Computed values

Ag5SbO5 (C2/m) was studied in r2SCAN (remark: elastically unstable), where its elastic constant (C11) equals 136 GPa, its elastic constant (C12) equals 102 GPa, its elastic constant (C13) equals 51.2 GPa, its elastic constant (C22) equals 192 GPa, its elastic constant (C23) equals 89.4 GPa and its elastic constant (C33) equals 170 GPa.